DFT results

Crystal & Space group & System & Theory & Remark & Result \\
\hline
Ga₆In₂N & Fm3̄m & - & PET-OMat-S (machine-learned potential) & - & elastic constant C11 25.70 GPa; elastic constant C12 33.81 GPa; elastic constant C44 -2.44 GPa \\
Sr₂Co(OH)₆ & P2₁/c & - & r²SCAN+U & - & rigidity modulus 31.7 GPa; elastic modulus 80.5 GPa; Poisson coefficient 0.27; ρ 3.90 g/cm^3; incompressibility K 58.4 GPa; universal elastic anisotropy index 0.24 \\
TaNbCN & P6̄m2 & - & PBEsol+SOC & - & average DOS within approximately ±0.2 eV of the Fermi level 0.512 states/eV per atom \\
RuCoPbO₆ & P312 & under 2 GPa & PBEsol+DMFT & - & largest local d moment surviving at long times in the paramagnet 1.422 μB; largest equal-time local magnetic moment of any d shell 2.106 μB \\
a-Zr₀.₅₉Nb₀.₁₁Te₀.₃O₂.₀₅₅ & - & - & r²SCAN with HSE06's shift & a learned potential made the glass & computed Tauc bandgap E_g 4.130 eV; n at 633 nm 2.109 \\
amorphous Si84Ba16 oxide & - & - & r²SCAN with HSE06's shift & a learned potential made the glass & computed Tauc bandgap E_g 6.510 eV; n at 633 nm 1.546 \\
ZnBe2S3 & Fdd2 & at 300 K & DFT-r2SCAN & - & median mean free path of heat-carrying phonons 350 nm; median phonon group velocity (heat-carrying modes) 3.7 km s⁻¹; τ_median of heat-conducting phonons 66 ps \\
Zr₃Zn₂Al₄ & C2/m & - & DFT-r2SCAN & - & ħω_p 3.65 eV; RMS Fermi velocity 5.61 ×10⁵ m/s; bulk resistivity × electron mean free path 22.0 ×10⁻¹⁶ Ω m²; minimum plasma frequency 2.39 eV; maximum plasma energy ħω_p 5.29 eV; figure of merit ρλ along the optimal transport axis 11.6 ×10⁻¹⁶ Ω m² \\
Co₂MnGa & P4/mmm & - & DFT-r2SCAN & - & volume scaling exponent of the magnetic moment 1.17; incompressibility K 181 GPa \\
ZrSn₂O₆ & Pnnm & temperature: 300 & Boltzmann equation in r²SCAN & - & directionally averaged lattice thermal conductivity κ_L at 300 K from the r2SCAN phonon BTE 26.86 W/m-K; κ_lat along the lowest-conductivity axis (T = 300 K, r²SCAN) 19.5 W/m-K; κ_L anisotropy (max/min) at 300 K from the r²SCAN phonon BTE 1.92; average frequency-normalised phonon linewidth at 300 K (Boltzmann transport, r2SCAN) 1.11 %; off-diagonal fraction κ_OD/κ_L at 300 K (BTE, r2SCAN) 3.48 % \\
C₂₄H₂₆Cd₂N₄O₁₀ & P1̄ & - & r²SCAN+rVV10 & - & energy above the convex hull 116 meV/atom; atomisation energy per atom 4.92 eV/atom; ρ 2.03 g/cm^3 \\
NaBaLaBr₆ & P3 & ε_biax = +0.5% in the (0001) plane & HSE06+BSE & doubtful & exciton binding energy (lowest direct state) 0.976 eV; E_X (lowest bright state) 4.371 eV; BSE refractive index at 589 nm 2.048 \\